Computed values

Zr2N2Se (space group P63/mmc) / r²SCAN / unit cell volume 153.2 Å³ / number of atoms in the cell 10
Pd2InSb (space group Pmn21) / PBEsol / cell volume V (8 atoms) 151.9 Å³
β1-NiZn / r²SCAN / unit-cell volume 23.14 Å³ / number of atoms in the cell 2 / volume per atom 11.57 Å³
Zr3GaC2Sb (space group R3m) / PBEsol / unit cell volume (hexagonal axes, Z = 3) 348.4 Å³
intermetallic Hf2Ti2IrCu (space group P4/mmm) / PBEsol / cell volume (6 atoms) 99.42 Å³
La3CuS5 (space group P63/mcm) / rev-vdW-DF2 / volume of the conventional unit cell (Z = 2) 398.7 Å³ / volume per atom 22.15 Å³
AlB2P2As (space group Imm2) / HSE06 / cell volume (12 atoms) 178.6 Å³ / volume per atom 14.88 Å³
intermetallic CoAl4 (space group I4/m) / LDA / volume of the unit cell (10 atoms) 133.6 Å³
Ge2Si (space group Pmn21) / Tersoff (force field) / unit cell volume (Z = 4) 260.5 Å³
ordered In0.5Ga0.5N (space group P3m1) / r2SCAN-L / conventional cell volume 54.46 Å³ / number of atoms in the cell 4
Ca4SiGe (space group R-3m) / LDA / unit cell volume (hexagonal axes) 515.3 Å³ / number of atoms in the cell 18
cadmium tin nitride CdSnN2 (space group R3m) / LDA / cell volume (hexagonal axes) 184.0 Å³ / number of formula units Z 3
orthorhombic I / BLYP (remark: it relaxed far from the starting structure) / volume of the conventional unit cell (8 atoms) 843.6 Å³ / volume per atom 105.5 Å³
scandium gallium carbide Sc3GaC (space group P63/mmc) / HSE06 / unit cell volume (10 atoms) 183.5 Å³
Cs2NaGdBr6 (space group Fm-3m) / r2SCAN+rVV10 / unit cell volume (40 atoms) 1428 Å³ / volume per atom 35.70 Å³
Ba2AsSe (space group I41/amd) / r²SCAN / volume of the conventional unit cell 1227 Å³ / number of formula units Z 8
ordered InP0.5Sb0.5 (space group P-4m2) / PBEsol / unit cell volume (4 atoms) 118.8 Å³ / volume per atom 29.69 Å³
intermetallic Zr3TiLi4 (space group I4mm) / PET-OMat-S (machine-learned potential) / unit-cell volume 338.1 Å³ / number of formula units Z 2
SnZnSeTe (space group Pm) / HISS / unit cell volume (Z = 1) 123.8 Å³
SnGeSeTe (space group Pm) / LDA / unit cell volume 202.7 Å³ / number of formula units Z 2
intermetallic Lu2AgTl (space group Fm-3m) / optB88-vdW / unit cell volume 383.1 Å³ / number of atoms in the cell 16 / volume per atom 23.95 Å³
AuAtO2 (space group C2/m) / r2SCAN+D4 / volume of the conventional unit cell (Z = 2) 147.0 Å³ / volume per atom 18.38 Å³
intermetallic Pd3Sn (space group Pmmn) / r²SCAN / cell volume V 128.0 Å³ / number of formula units Z 2
strontium zinc tungsten oxide SrZnW2O8 (space group I-4) / SevenNet-l3i5 (machine-learned potential) / conventional cell volume 321.1 Å³ / number of atoms in the cell 24 / volume per atom 13.38 Å³